Computed values

formula, space group, case, functional, remark, result
C13H8Cu2N3O4, Cc, -, r²SCAN+rVV10, -, energy above hull 252 meV/atom; cohesive energy 5.30 eV/atom; density 2.07 g/cm³
strontium cobalt iridium silicide SrCoIrSi2, I-4m2, -, DFT-r2SCAN, -, calculated band gap with spin-orbit coupling 0.00 eV
intermetallic EuLuPd2, P4/mmm, -, DFT-r2SCAN, -, plasma frequency 4.76 eV; rms Fermi velocity 5.91 ×10⁵ m/s; resistivity times mean free path 13.9 ×10⁻¹⁶ Ω m²; lowest plasma frequency 4.51 eV; highest plasma frequency 4.88 eV; resistivity times mean free path along best axis 13.4 ×10⁻¹⁶ Ω m²
intermetallic Ca6PdAu5, Cmmm, "(010) face, 7.5 Å thick film", TM, doubtful, density of states within about 0.2 eV of the Fermi level 0.544 states/eV per atom
Y3PSb2, I4/mmm, "(100) surface, 4.2 Å film", r²SCAN+rVV10+SOC, doubtful: it includes the strain energy of another functional's geometry, surface energy 1.11 J/m²
AsTe5Ti4, C2/m, -, DFT-r2SCAN, -, unscreened plasma energy of free electrons 2.05 eV; least unscreened plasma energy over polarisations 1.17 eV; lowest plasmon 17.87 eV; sunlight absorbed by an opaque piece 53 %; daylight through a 10 nm film 42 %; width of hyperbolic range 0.00 eV
intermetallic Co4PdRu3, P-6m2, -, rSCAN, not the ground state, density of states within about 0.2 eV of the Fermi level 0.892 states/eV per atom; spin polarisation near the Fermi level 10.90 %; largest spin moment on one atom 1.864 μB
BaMg2Ga6, Immm, -, DFT-r2SCAN, -, field gradient Vzz (Ba) 5.55 ×10²¹ V/m²; field gradient's asymmetry (Ba) 0.16; quadrupole coupling size (Ba) 31.7 MHz; highest NQR line (Ba) 15.9 MHz; field gradient Vzz (Mg) -0.88 ×10²¹ V/m²; field gradient's asymmetry (Mg) 0.26